Calculated properties

Calculations on La2FeSbO7 (Imma) with r²SCAN+U yield an rms vibrational amplitude of Sb in the a direction at 298 K of 0.052 Å, an rms displacement of Sb along the b axis at 298 K of 0.053 Å, a Sb c-axis RMS displacement at 298 K of 0.053 Å, an rms vibrational amplitude of O in the a direction at 298 K of 0.076 Å, an rms displacement of O along the b axis at 298 K of 0.079 Å and an O c-axis RMS displacement at 298 K of 0.078 Å.
With r²SCAN, we obtain for Mg$_{2}$HgZnS$_{4}$ (magnesium mercury zinc sulfide) (I-42m, tetragonal) a S c-axis RMS displacement at 298 K of 0.105 Å and a S RMS displacement ⊥ c at 298 K of 0.106 Å.
With r²SCAN, we obtain for MgRuIrO$_{6}$ (magnesium ruthenium iridium oxide) (P-31c, trigonal) an O c-axis RMS displacement at 298 K of 0.070 Å and an O RMS displacement ⊥ c at 298 K of 0.066 Å.
Calculations on silinaite (NaLiSi$_{2}$O$_{5}$·2H$_{2}$O) with r²SCAN yield an rms vibrational amplitude of H in the a direction at 298 K of 0.158 Å, an rms displacement of H along the b axis at 298 K of 0.192 Å, a H c-axis RMS displacement at 298 K of 0.181 Å, an rms vibrational amplitude of Si in the a direction at 298 K of 0.077 Å, an rms displacement of Si along the b axis at 298 K of 0.076 Å and a Si c-axis RMS displacement at 298 K of 0.071 Å.
With r²SCAN+U, we obtain for FeCrTeO6 (P42nm) an O c-axis RMS displacement at 298 K of 0.061 Å and an O RMS displacement ⊥ c at 298 K of 0.074 Å.